When SrEuP2O6 (space group P3m1) is calculated with DFT-r2SCAN (remark: the magnetic order is undecided), the magnetic moment per formula unit is 7.0 μB.

We ran DFT-r2SCAN on Cs2YbCl4 (space group I4/mmm) and found that its magnetic moment per formula unit is 0.00 μB.

When C2H9FeNO7P2 (space group P-1) is calculated with r2SCAN+U+rVV10, the magnetic moment per formula unit is 0.00 μB.

We ran r2SCANh on BaZrSb2O6 (space group P-3m1) and found that its magnetic moment per formula unit is 0.00 μB.